Simulation summary

formula  symmetry  method  result
orthorhombic AlFe$_6$Si  Cmmm, orthorhombic  DFT (r2SCAN)  unit-cell volume (64 atoms) 756.5 Å³; volume per atom 11.82 Å³
La2PtAl3  P63/mmc  DFT (r2SCAN)  unit-cell volume 255.7 Å³; number of atoms in the cell 12
ZnSbAs  P3m1  mBEEF  unit cell volume 63.90 Å³; number of atoms in the cell 3
monoclinic AgSbS$_2$  P2/c, monoclinic  DFT-PBEsol  cell volume (Z = 4) 332.7 Å³
PbSi6CGe6  Cm  DFT (r2SCAN)  volume of the conventional unit cell 570.5 Å³; number of formula units Z 2
BeCd3Se4  R3m  PET-OMat-S (machine-learned potential)  volume of the unit cell (hexagonal axes, Z = 3) 639.5 Å³
Ba2HFBr2  P-4m2, tetragonal  DFT-PBEsol  unit cell volume (6 atoms) 145.5 Å³
Tm3AuO6  P-1  DFT (r2SCAN)  unit cell volume (Z = 1) 128.8 Å³
rhombohedral AuMg$_2$Ba  R3m, rhombohedral  DFT-PBEsol  conventional cell volume (hexagonal axes, Z = 3) 347.9 Å³
monoclinic CuAg$_2$FrSe$_2$  C2/m, monoclinic  DFT-PBEsol  volume of the unit cell (12 atoms) 384.2 Å³
tetragonal AlTiMg$_2$  P4/mmm, tetragonal  MACE-MPA-0 (machine-learned potential)  unit cell volume 74.10 Å³; number of atoms in the cell 4
tetragonal Cu$_2$CaGe$_2$  I4/mmm, tetragonal  LAK  cell volume V (Z = 2) 179.4 Å³